With r²SCAN, we obtain for rhombohedral Y6MoO12 (#148) a mh* (ab plane) of 3.0 m0 and a mh* (∥ c) of 8.7 m0.

With r2SCAN+U+rVV10, we obtain for monoclinic Ni2(SeO3)(SeO4) (#8) a b-axis hole effective mass of 5.6 m0, an effective hole mass along a direction tilted 15° from the normal to the a–b plane of 6.1 m0 and a hole effective mass at 15 degrees from the crystallographic a direction of 7.8 m0.

With r2SCAN+rVV10, we obtain for orthorhombic BaLaCuSe3 (#63) a hole effective mass along a of 0.78 m0, a b-axis hole effective mass of 1.4 m0 and a mh* (∥ c) of 1.8 m0.

Calculations on monoclinic Al2Ge2O7 (#12) with r²SCAN yield a hole mass mh at 14 degrees from [10−1] of 1.6 m0, a b-axis hole effective mass of 2.4 m0 and a hole mass mh at 2 degrees from [101] of 15 m0.

With r2SCAN+rVV10, we obtain for tetragonal Mg3MnTe4 (#115) a mh* (ab plane) of 2.1 m0 and a mh* (∥ c) of 1.7 m0.

Calculations on kesterite-type Cu2ZnGeSe4 with r²SCAN yield a mh* (ab plane) of 0.66 m0 and a mh* (∥ c) of 0.52 m0.

Calculations on tetragonal ErMo(CN)8·4H2O (#129) with r2SCAN+rVV10 yield a mh* (ab plane) of 48 m0 and a mh* (∥ c) of 9.3 m0.

Calculations on triclinic C28H26N4S4 (#2) with r2SCAN+rVV10 yield a hole effective mass at 2 degrees from the crystallographic a direction of 4.3 m0 and a hole effective mass mh* at 7° from the b* axis of 11 m0.

With r2SCAN+U, we obtain for orthorhombic CrO(PO4) (#62) a b-axis hole effective mass of 1.7 m0, a mh* (∥ c) of 8.0 m0 and a hole effective mass along a of 44 m0.

Calculations on rhombohedral Sb2Se3 (#167) with r2SCAN+rVV10 yield a mh* (ab plane) of 0.12 m0 and a mh* (∥ c) of 0.28 m0.

Calculations on Fr4KCl5 (Immm) with r2SCAN+rVV10 yield a b-axis hole effective mass of 3.2 m0, a hole effective mass along a of 7.8 m0 and a mh* (∥ c) of 38 m0.

With r2SCAN+rVV10, we obtain for trigonal WMo2Te2Se4 (#156) a mh* (ab plane) of 0.58 m0.

With r2SCAN+rVV10, we obtain for Cs2Zn5(HPO4)6·4H2O (P-1) an effective hole mass along a direction tilted 23° from the normal to the a–b plane of 20 m0, a hole effective mass at 22 degrees from the crystallographic a direction of 24 m0 and a hole effective mass mh* at 22° from the b* axis of 42 m0.

Calculations on MgScGaO4 (Imma) with r²SCAN yield a hole effective mass along a of 1.1 m0, a mh* (∥ c) of 2.1 m0 and a b-axis hole effective mass of 7.2 m0.

With r2SCAN+rVV10, we obtain for monoclinic C14H8S4 (#9) a hole mass mh at 11 degrees from [10−1] of 4.4 m0, a hole mass mh at 27 degrees from [101] of 24 m0 and a b-axis hole effective mass of 46 m0.

With r²SCAN, we obtain for hexagonal Sr2Ag2AsP (#187) a mh* (ab plane) of 0.14 m0 and a mh* (∥ c) of 0.94 m0.

With r²SCAN, we obtain for monoclinic Ag3(PF6)Cl2 (#12) a b-axis hole effective mass of 1.0 m0, an effective hole mass along a direction tilted 19° from the normal to the a–b plane of 1.3 m0 and a hole effective mass at 19 degrees from the crystallographic a direction of 2.7 m0.

With r²SCAN, we obtain for orthorhombic MgH4C4O6 (#23) a b-axis hole effective mass of 3.4 m0, a hole effective mass along a of 4.0 m0 and a mh* (∥ c) of 4.7 m0.

Calculations on tetragonal Ra2NpS6 (#137) with r2SCAN+rVV10 yield a mh* (ab plane) of 2.1 m0 and a mh* (∥ c) of 4.5 m0.

Calculations on C20H22F4I2N4O2 (P-1) with r2SCAN+rVV10 yield a hole effective mass at 12° from the normal to the bc plane of 4.7 m0 and a hole mass mh at 12° off the b-axis of 5.9 m0.

Calculations on monoclinic Cu2AmO2(PO4)2 (#12) with r²SCAN yield a mh* (∥ c) of 1.5 m0 and a b-axis hole effective mass of 2.1 m0.

Calculations on trigonal Ti3TeI4Br3 (#156) with r2SCAN+U+rVV10 yield a mh* (ab plane) of 2.1 m0 and a mh* (∥ c) of 19 m0.

Calculations on tetragonal Cs2KSnBr6 (#87) with r2SCAN+rVV10 yield a mh* (ab plane) of 3.0 m0 and a mh* (∥ c) of 2.3 m0.

With r2SCAN+rVV10, we obtain for monoclinic BaPb2GeCl8 (#10) a hole effective mass at 2° from the normal to the bc plane of 1.8 m0, a b-axis hole effective mass of 7.9 m0 and a m* of holes at 2° from the c-axis of 8.6 m0.

Calculations on trigonal FrIn3Br8 (#164) with r2SCAN+rVV10 yield a mh* (ab plane) of 2.8 m0 and a mh* (∥ c) of 12 m0.

With r²SCAN, we obtain for triclinic Sr6V9O2S22 (#2) a hole effective mass along a of 4.8 m0.

Calculations on RbCuPdSe5 (P21/m) with r²SCAN yield a hole mass mh at 20 degrees from [10−1] of 1.1 m0, a hole effective mass along [101] of 1.3 m0 and a b-axis hole effective mass of 1.4 m0.

Calculations on LaBiO3 (R3c) with r²SCAN yield a mh* (ab plane) of 4.0 m0 and a mh* (∥ c) of 4.2 m0.

With r2SCAN+rVV10, we obtain for C22H18CuLu2N2O18 (P-1) a hole mass mh at 2 degrees from [1−10] of 16 m0 and a hole mass mh at 13 degrees from [110] of 26 m0.

Calculations on monoclinic Th(SO4)(TeO3) (#14) with r2SCAN+rVV10 yield a hole effective mass at 8 degrees from the crystallographic a direction of 6.2 m0, a b-axis hole effective mass of 8.5 m0 and an effective hole mass along a direction tilted 8° from the normal to the a–b plane of 12 m0.

With r²SCAN, we obtain for rhombohedral AgCu3O2 (#166) a mh* (ab plane) of 0.90 m0 and a mh* (∥ c) of 1.4 m0.

With r2SCAN+rVV10, we obtain for monoclinic K2CeNp2S6 (#12) a b-axis hole effective mass of 4.9 m0 and a hole effective mass along a of 5.4 m0.